Calculated properties

| Formula | Space group | Theory | Z_VBM | Renormalisation factor Z at the conduction-band minimum |
|---|---|---|---|---|
| Ru₃Sr₂O₁₀ | P1̄ | GW (G0W0 from r2SCAN) | 0.67 | 0.65 |